r2SCAN run on SbO(PO4) (space group C2/c), (110) surface, ending in O over P, from the bulk band edges finished: surface electron affinity (EA) = 7.53 eV
r2SCAN+U run on Y₂MnCrO₆ (space group No. 14), (101̄) face, terminated by 2 O, with O beneath, from the bulk band edges finished: surface electron affinity (EA) = 3.95 eV
r2SCAN+rVV10 run on AgCuInGaTe₄ (space group No. 82), (101) face, Te-terminated, with Ga beneath, from the bulk band edges finished: surface electron affinity (EA) = 4.45 eV
PBEsol run on ScAlO₃, (010) thin film, ~8 Å thick, indexed on the ordered crystal's axes, outermost Sc replaced by Ga finished: electron affinity (EA) = 3.55 eV
HSE06 run on 6H-ZnS, (213̄0) face, terminated by half a layer of ZnS, with ZnS beneath, from the bulk band edges finished: surface electron affinity (EA) = 3.40 eV; vs measured: ZnS (phase not stated): surface electron affinity = 3.9 eV (300 K)
HSE06 run on La₂OSe₂ (space group No. 36), (100) face, 4.2-Å-thick slab finished: surface electron affinity (EA) = 2.76 eV
r2SCAN+rVV10 run on LaY₃Se₆ (space group No. 11), (100) face, Se-terminated, with Y beneath, from the bulk band edges finished: surface electron affinity (EA) = 4.06 eV
r2SCAN+U run on Mg₇NiO₈ (space group No. 123), (001) face, MgNiO₂-terminated, with Mg₂O₂ beneath, from the bulk band edges finished: surface electron affinity (EA) = 1.32 eV